Calculated properties

Formula	Symmetry	Functional	Remark	Result
ordered Ba0.5Sr0.5Ga2	P6/mmm	r2SCAN	-	volume of the unit cell (6 atoms) 163.5 Å³; volume per atom 27.25 Å³
CuCo6 intermetallic	Cmcm	PBEsol	-	volume of the conventional unit cell 305.8 Å³; number of formula units Z 4
silver bismuth cadmium oxide AgBiCdO4	P2/m	r2SCAN+rVV10	-	volume of the conventional unit cell (Z = 1) 121.0 Å³
BAl2PAs2	Immm	PET-OMat-S (machine-learned potential)	-	volume of the unit cell 193.0 Å³; number of atoms in the cell 12
hafnium cobalt nickel boride Hf2Co5NiB2	P4/mbm	r2SCAN	-	unit cell volume (Z = 2) 221.8 Å³
rhombohedral Sb	R-3m	r2SCAN	-	cell volume V (hexagonal axes, 6 atoms) 189.6 Å³
BaPbLa2Ga2O8	P2/m	r2SCAN	-	cell volume (Z = 2) 391.4 Å³
Ba4Sr2AlGaO2	I4/mmm	PBEsol	-	volume of the unit cell 588.0 Å³; number of formula units Z 2
trigonal tellurium	P3_221	PET-OMat-S (machine-learned potential)	doubtful: it relaxed to a cell whose proportions differ from the given one's by over 8%	volume of the conventional unit cell 105.5 Å³; number of atoms in the cell 3; volume per atom 35.17 Å³
Cs2HfBrCl5	I4mm	r2SCAN+rVV10	-	unit cell volume (Z = 2) 560.0 Å³
ZnZrF6 (zinc hexafluorozirconate)	P-31c	SevenNet-0 (machine-learned potential)	-	conventional cell volume (Z = 2) 241.5 Å³
V3Ru intermetallic	Fm-3m	r2SCAN	-	unit cell volume (Z = 4) 210.1 Å³